Calculated properties

Calculations on La$_2$ZnS$_4$ (Pnma, no. 62) with r2SCAN+rVV10 yield a root-mean-square displacement of La along one axis at 0 K of 0.040 angstrom, a root-mean-square displacement of Zn along one axis at 0 K of 0.050 angstrom and a root-mean-square displacement of S along one axis at 0 K of 0.055 angstrom.